Simulation summary

## orthorhombic HNiSe2 [Pmn21]
PBEsol+DMFT results
Sommerfeld coefficient γ: 2.892 mJ/(mol K²)

## monoclinic InZr3S6 [P21/m]
r2SCAN results
formation energy relative to the convex hull: 76 meV per atom
energy of cohesion: 5.26 eV per atom
Fermi-level density of states: 0.40 per eV per atom
bare linear specific-heat coefficient γb: 9.5 mJ/(mol K²)
ρ: 4.46 g/cm3